Simulation summary

HSE06 run on Zn2SiS4 [I-42m, no. 121] finished: average volume per atom = 21 Å³ per atom